SrGa$_{2}$Al$_{4}$ (space group Cmmm) | HSE06 hybrid DFT | V/N 20 Å^3/atom